Computed values

| Formula | Space group | Theory | Result |
|---|---|---|---|
| scheelite-type barium molybdate | I4_1/a | LAK | unit-cell volume 409.0 Å³; number of formula units Z 4 |
| yttrium cobalt silicide (Y3Co2Si3) | C2/m | r2SCAN | unit-cell volume (16 atoms) 303.2 Å³ |
| As3N5 | C2/c | HSE06 | unit-cell volume 485.7 Å³; number of formula units Z 4 |
| lutetium silicide (Lu5Si3) | P6_3/mcm | OFR2 | unit-cell volume (16 atoms) 350.1 Å³ |
| lead tin sulfide (Pb3SnS4) | C2/m | r2SCAN+rVV10 | unit-cell volume 411.4 Å³; number of atoms in the cell 16 |
| bismuth zinc fluoride (BiZnF5) | C2/c | r2SCAN | unit-cell volume 456.7 Å³; number of formula units Z 4 |
| magnesium sulfide | F-43m | r2SCAN | unit-cell volume (Z = 4) 182.1 Å³ |
| strontium silver copper oxide (Sr3AgCu2O6) | Cmcm | r2SCAN+U | unit-cell volume 711.4 Å³; number of formula units Z 4; volume per atom 14.82 Å³ |
| KHgAsO4 | Fdd2 | r2SCAN | unit-cell volume 851.2 Å³; number of formula units Z 8 |
| GeMoSi7W3 | Cm | SevenNet-l3i5 (machine-learned potential) | unit-cell volume 334.2 Å³; number of formula units Z 2 |
| AlCuInLiS2Te2 | P1 | revPBE0 | unit-cell volume 203.4 Å³; number of formula units Z 1 |
| AgAlGeSe4 | I-4 | WC | unit-cell volume (14 atoms) 347.5 Å³ |
| intermetallic LaRh2Al9 | I4_1/amd | r2SCAN | unit-cell volume 801.6 Å³; number of formula units Z 4; volume per atom 16.70 Å³ |
| TiMoCN | R3m | PBEsol | unit-cell volume (hexagonal axes) 117.7 Å³; number of formula units Z 3 |
| Cs2I5NOOs | I4mm | r2SCAN+rVV10 | unit-cell volume 727.6 Å³; number of formula units Z 2 |
| Cu21Mn3O32P5Si3 | P1 | r2SCAN | unit-cell volume (64 atoms) 732.8 Å³ |